Calculated properties

MnLi2Sn [Fm-3m]
functional: PET-OMat-S (machine-learned potential)
volume of the conventional unit cell: 267.7 Å³
number of formula units Z: 4

Nb$_{2}$IrAl$_{3}$ [P6$_{3}$/mmc]
functional: HSE06
volume of the conventional unit cell (Z = 2): 183.9 Å³

BeS [P$\bar{3}$m1]
functional: HSE06+D3
volume of the conventional unit cell (4 atoms): 63.12 Å³

VO$_{2}$(B)
functional: PBE
volume of the conventional unit cell (Z = 8): 274.2 Å³
volume per atom: 11.42 Å³

Y2Ru5InSi2 [P4/mbm]
functional: r2SCAN
volume of the conventional unit cell: 329.4 Å³
number of atoms in the cell: 20

WRh$_{2}$Pt [I4/mmm]
functional: r2SCAN
volume of the conventional unit cell: 115.8 Å³
number of atoms in the cell: 8

RbVCl$_{6}$ [F$\bar{4}$3m]
functional: r2SCAN
volume of the conventional unit cell (32 atoms): 960.0 Å³

SnSiO$_{4}$ [Cmmm]
functional: vdW-DF-cx
volume of the conventional unit cell (12 atoms): 122.8 Å³

Ga$_{2}$Sn [I4$_{1}$/amd]
functional: r2SCAN
volume of the conventional unit cell (12 atoms): 258.2 Å³

TaSiC2 [Pmm2]
functional: PBEsol
volume of the conventional unit cell (4 atoms): 45.80 Å³

SnC$_{2}$Si$_{5}$ [Cm]
functional: GFN1-xTB (tight binding)
volume of the conventional unit cell (16 atoms): 252.3 Å³

Pb$_{2}$Sn$_{2}$S$_{2}$TeSe [C2/m]
functional: PET-OMat-S (machine-learned potential)
remark: doubtful: the cells may differ in a second way, such as a distortion that only some of them made, so their differences needn't come from the stated change
volume of the conventional unit cell: 923.2 Å³
number of formula units Z: 4

Zr2RuPd [Fm-3m]
functional: PBE
volume of the conventional unit cell (Z = 4): 290.4 Å³
volume per atom: 18.15 Å³

Hg$_{2}$ZnSe$_{3}$ [P$\bar{3}$m1]
functional: PBEsol
volume of the conventional unit cell: 128.2 Å³
number of atoms in the cell: 6

Li$_{3}$SbS$_{4}$ [Pmn2$_{1}$]
functional: HSE06
volume of the conventional unit cell: 351.0 Å³
number of formula units Z: 2

Na$_{8}$HgTe$_{4}$ [P4/mmm]
functional: r2SCAN+rVV10
volume of the conventional unit cell: 393.0 Å³
number of atoms in the cell: 13

Na$_{2}$ClF [P4/mmm]
functional: PBE+D3(BJ)
volume of the conventional unit cell: 70.81 Å³
number of formula units Z: 1
volume per atom: 17.70 Å³

C3Si [P-4m2]
functional: PBEsol
volume of the conventional unit cell (4 atoms): 31.79 Å³

BaLa$_{2}$In$_{2}$S$_{7}$ [Pbam]
functional: HSE06+D3
volume of the conventional unit cell (24 atoms): 561.8 Å³

InAg$_{2}$Sb [P$\bar{6}$m2]
functional: PET-MAD-S 1.6 (machine-learned potential)
volume of the conventional unit cell (4 atoms): 92.65 Å³

BaMn$_{2}$Si$_{2}$ [I4/mmm]
functional: HSE12
remark: doubtful: it relaxed to a cell whose proportions differ from the given one's by over 8%
volume of the conventional unit cell: 218.7 Å³
number of formula units Z: 2

Sr2CaMgO4 [Cmmm]
functional: r2SCAN
volume of the conventional unit cell (16 atoms): 236.1 Å³

Ba5Ta2O9Cl2 [P63/mmc]
functional: r2SCAN
volume of the conventional unit cell (Z = 2): 769.3 Å³

ScPd$_{6}$Ge$_{2}$ [P$\bar{6}$2m]
functional: SCAN+rVV10
volume of the conventional unit cell: 136.3 Å³
number of atoms in the cell: 9
volume per atom: 15.14 Å³

Hf$_{3}$TaAl$_{2}$ [P$\bar{3}$m1]
functional: HSE06
volume of the conventional unit cell: 114.7 Å³
number of atoms in the cell: 6

ZnGeAl [P4mm]
functional: PBE
volume of the conventional unit cell (3 atoms): 54.56 Å³
volume per atom: 18.19 Å³

Zn$_{3}$(PO$_{4}$)$_{2}$ [Aea2]
functional: r2SCAN
volume of the conventional unit cell: 616.2 Å³
number of formula units Z: 4

AlGa$_{3}$Se$_{6}$ [P1]
functional: B3LYP
volume of the conventional unit cell: 272.7 Å³
number of formula units Z: 1

Hf$_{3}$Tc$_{2}$Au [P4/mmm]
functional: r2SCAN
volume of the conventional unit cell: 107.8 Å³
number of formula units Z: 1

KHgZn [Pnma]
functional: r2SCAN
volume of the conventional unit cell: 328.0 Å³
number of atoms in the cell: 12

Ge$_{3}$C [P3m1]
functional: PET-MAD-S 1.6 (machine-learned potential)
volume of the conventional unit cell (4 atoms): 68.11 Å³
volume per atom: 17.03 Å³

Hg2 Sc1 Sn1 [Cmcm, orthorhombic]
functional: r2SCAN+rVV10
volume of the conventional unit cell (Z = 4): 349.4 Å³
volume per atom: 21.84 Å³